DFT results

LDA predicts that Ti3W3Al2C4 (P3m1) has an energy of formation of -0.60 eV/atom. r2SCAN+U gives Ruddlesden–Popper Ca3Mn2O7 (Cmc21) a rms displacement at 298 K (Ca, a) of 0.070 Å, a rms displacement at 298 K (Ca, b) of 0.084 Å, a rms displacement at 298 K (Ca, c) of 0.086 Å, a rms displacement at 298 K (Mn, a) of 0.056 Å, a rms displacement at 298 K (Mn, b) of 0.052 Å and a rms displacement at 298 K (Mn, c) of 0.052 Å. r2SCAN gives Cu6Cd3Sb4Se12 (R3) (temperature: 300) a lattice thermal conductivity along c at 300 K by the Boltzmann equation in r2SCAN of 1.79 W/(m K). r2SCAN gives SrNiAuGa2 (P4/nmm) a plasma frequency of 4.63 eV, a rms Fermi velocity of 5.92 ×10⁵ m/s, a resistivity times mean free path of 14.0 ×10⁻¹⁶ Ω m², a lowest plasma frequency of 3.09 eV, a highest plasma frequency of 5.24 eV and a resistivity times mean free path along best axis of 10.9 ×10⁻¹⁶ Ω m².